First-principles data

1. LuNi2O4 (Fd-3m): r2SCAN meta-GGA smallest eigenvalue of the plasma frequency tensor 1.64 eV, plasma frequency anisotropy ωp,mid/ωp,max along the principal axes 1, fraction of incident solar radiation absorbed by a flat surface 75 %, luminous transmittance in daylight (10 nm film) 79 %, plasmonic figure of merit −ε′/ε″ at 633 nm 0.00, R(633 nm) 15 %
2. SnAg7 (P-6m2), wavelength: 633, thickness: 10: DFT (PBEsol) smallest eigenvalue of the plasma frequency tensor 5.61 eV, plasma frequency anisotropy ωp,mid/ωp,max along the principal axes 0.79, R(633 nm) 78 %, plasmonic figure of merit −ε′/ε″ at 633 nm 1.40, CIELAB lightness 91, colour coordinate a* -2